Computed values

PBE0 predicts that interstitial H next to interstitial N in monoclinic HfO2 (P21/c) (remark: H_i–N_i can rearrange into a lower defect) has a (+4/+3) level relative to the valence band maximum of 1.10 eV, a (+3/+2) level relative to the valence band maximum of 2.18 eV and a (+2/0) level relative to the valence band maximum of 2.46 eV.

HSE06 gives the vacancy–carbon complex (VSi–CSi) in 3C-SiC (remark: C_Si–v_Si(+1) can rearrange into a lower defect; C_Si–v_Si can rearrange into a lower defect) a (+1/0) level relative to the valence band maximum of 0.43 eV and a (+1/0) level's depth below the conduction band minimum of 1.79 eV.

r²SCAN with HSE06 band edges predicts that iron on the vanadium site (Fe_V) in beta-AgVO3 (#8) (Wyckoff position 2a (0.42, 0, 0.64)) (remark: further charges may be stable) has a (0/-1) level relative to the valence band maximum of 1.41 eV, a (0/-1) level's depth below the conduction band minimum of 1.45 eV and a (-1/-2) level relative to the valence band maximum of 1.92 eV.

DD-RSH-CAM gives an oxygen vacancy (VO) in scheelite LuNbO4 (remark: further charges may be stable) a (+2/+1) level relative to the valence band maximum of 3.90 eV, a (+2/+1) level's depth below the conduction band minimum of 2.56 eV, a (+1/0) level relative to the valence band maximum of 4.81 eV and a (+1/0) level's depth below the conduction band minimum of 1.65 eV.

HSE06 gives arsenic on the silicon site (AsSi) in X1-La2SiO5 a (+1/-1) level relative to the valence band maximum of 3.57 eV, a (+1/-1) level's depth below the conduction band minimum of 2.66 eV, a (-1/-3) level relative to the valence band maximum of 4.90 eV and a (-1/-3) level's depth below the conduction band minimum of 1.34 eV.

DD-RSH-CAM predicts that a chlorine vacancy (VCl) in monoclinic AgAuCl4 (#15) (8f site at (0.14, 0.32, 0.65)) (remark: further charges may be stable) has a (+1/0) level relative to the valence band maximum of 0.39 eV, a (+1/0) level's depth below the conduction band minimum of 2.50 eV, a (0/-1) level relative to the valence band maximum of 2.50 eV and a (0/-1) level's depth below the conduction band minimum of 0.39 eV.

PBE0 predicts that the strontium–gallium complex (SrZr–GaZr) in monoclinic ZrO2 (remark: the host may rearrange around Ga_Zr–Sr_Zr(0); the host may rearrange around Ga_Zr–Sr_Zr(-1)) has a (0/-1) level relative to the valence band maximum of 1.00 eV.

HSE06 gives tantalum on the molybdenum site (TaMo) in tetragonal BaMoO4 (remark: further charges may be stable) a (+1/-1) level relative to the valence band maximum of 1.61 eV and a (+1/-1) level's depth below the conduction band minimum of 3.97 eV.

r²SCAN with HSE06 band edges gives a hydrogen interstitial (H_i) in 2H-BaNiO3 a (+1/0) level relative to the valence band maximum of 2.41 eV, a (+1/0) level's depth below the conduction band minimum of 0.84 eV, a (0/-1) level relative to the valence band maximum of 2.42 eV and a (0/-1) level's depth below the conduction band minimum of 0.83 eV.

HSE06 gives Nb on Ti's site in Ca2ZrTiSi2O10 (P-1) a (+1/0) level relative to the valence band maximum of 3.79 eV and a (+1/0) level's depth below the conduction band minimum of 1.22 eV.

r²SCAN with HSE06 band edges predicts that a hydrogen interstitial (H_i) in tetragonal AgCuHgSiS4 (#82) (remark: further charges may be stable) has a (+1/-1) level relative to the valence band maximum of 1.35 eV and a (+1/-1) level's depth below the conduction band minimum of 0.11 eV.

r²SCAN with HSE06 band edges predicts that terbium on the lanthanum site (TbLa) in rhombohedral LaOF (#166) (remark: further charges may be stable; 4f levels left out) has a (+1/0) level relative to the valence band maximum of 0.81 eV, a (+1/0) level's depth below the conduction band minimum of 5.05 eV, a (0/-1) level relative to the valence band maximum of 5.21 eV and a (0/-1) level's depth below the conduction band minimum of 0.64 eV.

r²SCAN with HSE06 band edges predicts that interstitial Ag in epsilon-Ag2V4O11 (C2/m) has a (+1/0) level relative to the valence band maximum of 1.87 eV and a (+1/0) level's depth below the conduction band minimum of 0.03 eV.

DD-RSH-CAM predicts that a hydrogen interstitial (H_i) in orthorhombic HgCdS2 (#33) has a (+1/0) level relative to the valence band maximum of 1.69 eV and a (+1/0) level's depth below the conduction band minimum of 0.00 eV.

HSE06 predicts that beryllium on the boron site (BeB) in monoclinic Tm4O4(BO3)Cl (#14) (remark: 4f levels left out) has a (+1/0) level relative to the valence band maximum of 0.99 eV, a (+1/0) level's depth below the conduction band minimum of 5.54 eV, a (0/-1) level relative to the valence band maximum of 1.01 eV and a (0/-1) level's depth below the conduction band minimum of 5.53 eV.

PBE0 gives C on Al's site next to N on O's site in alpha-Al2O3 (R-3c) a (0/-2) level relative to the valence band maximum of 5.79 eV and a (-2/-3) level relative to the valence band maximum of 7.62 eV.